Calculated properties

According to DFT (r2SCAN), pyrite-type ZnSe2 [Pa-3] has a cell volume V (12 atoms) of 250.9 Å³. According to SevenNet-0 (machine-learned potential), B2 HfCo [Pm-3m] has a cell volume V (Z = 1) of 31.40 Å³. According to DFT (r2SCAN), BaPd [No. 194] has a cell volume V of 124.5 Å³ and a number of formula units Z of 2. According to DFT (r2SCAN), Ba$_4$Pd$_4$P$_3$ [No. 146] has a cell volume V (hexagonal axes, Z = 3) of 892.3 Å³. At the rVV10 level, thiodithiazyl dichloride [No. 4] shows a cell volume V (Z = 2) of 296.4 Å³. According to r²SCAN+rVV10, manganese phosphorus trisulfide [No. 12] has a cell volume V (Z = 4) of 408.6 Å³. According to DFT (r2SCAN), Eu2BrF3 [P-3m1] has a cell volume V of 109.7 Å³, a number of formula units Z of 1 and a volume per atom of 18.29 Å³. According to AM05, MnRuNiAl [No. 216] has a cell volume V of 198.0 Å³ and a number of formula units Z of 4. At the SevenNet-0 (machine-learned potential) level, Ag$_2$Au$_2$OSe [No. 38] shows a cell volume V of 258.6 Å³ and a number of atoms in the cell of 12. According to optB88-vdW, YbPo [No. 225] has a cell volume V (Z = 4) of 266.1 Å³. According to DFT (PBEsol), Mo$_2$Zn$_2$C [No. 194] has a cell volume V of 141.5 Å³ and a number of atoms in the cell of 10. According to SevenNet-0 (machine-learned potential), Cr$_2$CO [No. 187] has a cell volume V (4 atoms) of 41.54 Å³. According to SevenNet-l3i5 (machine-learned potential), Mn$_3$AgZn$_4$ [No. 65] has a cell volume V of 229.8 Å³, a number of formula units Z of 2 and a volume per atom of 14.36 Å³. According to DFT (PBEsol), Na$_2$SnTeO$_6$ [No. 146] has a cell volume V (hexagonal axes) of 395.8 Å³ and a number of atoms in the cell of 30. According to SevenNet-l3i5 (machine-learned potential), Sc$_2$S [No. 186] has a cell volume V (Z = 2) of 125.5 Å³. According to DFT (r2SCAN), CaAgSb [No. 62] has a cell volume V of 299.8 Å³ and a number of atoms in the cell of 12. At the DFT (r2SCAN) level, barium indium tantalate [No. 166] shows a cell volume V (hexagonal axes, 60 atoms) of 864.0 Å³ and a volume per atom of 14.40 Å³. At the mBEEF level, ScIn2YN4 [R3m] shows a cell volume V (hexagonal axes) of 308.4 Å³, a number of atoms in the cell of 24 and a volume per atom of 12.85 Å³. According to DFT (r2SCAN), Mn$_3$Fe$_2$Al$_3$ [No. 193] has a cell volume V (Z = 2) of 218.2 Å³. At the DFT (PBEsol) level, BaGaBO3H2 [P63/m] shows a cell volume V of 190.2 Å³, a number of formula units Z of 2 and a volume per atom of 11.89 Å³. At the SCAN0 level, sodium hydrosulfide [No. 87] shows a cell volume V of 412.0 Å³ and a number of atoms in the cell of 24. According to DFT (PBEsol), MnTiBr$_6$ [No. 148] has a cell volume V (hexagonal axes, 24 atoms) of 616.8 Å³ and a volume per atom of 25.70 Å³. According to r²SCAN+rVV10, ordered Zr$_{0.5}$Ti$_{0.5}$C [No. 123] has a cell volume V (4 atoms) of 46.74 Å³ and a volume per atom of 11.68 Å³. At the DFT (r2SCAN) level, NbRuSi [No. 189] shows a cell volume V (Z = 3) of 132.3 Å³.